Q: What does r2SCAN+rVV10 give for a vertical PtTeS/MoSeS heterostructure of monolayers?
A: The E$_b$ is 16.5 meV/Å², the interlayer separation is 3.25 Å and the interface dipole energy is 0.114 eV.

Task: estimate the r2SCAN+rVV10 result for a vertical BN/MoS$_2$ heterostructure of monolayers.
Answer: E$_b$ 17.6 meV/Å², interlayer separation 3.39 Å and interface dipole energy -0.169 eV

Q: What does r2SCAN+rVV10 give for a vertical Mo$_{0.75}$W$_{0.25}$S$_2$/PtSe$_2$ heterostructure of monolayers?
A: The E$_b$ is 15.94 meV/Å², the interlayer separation is 3.402 Å and the interface dipole energy is 0.048 eV.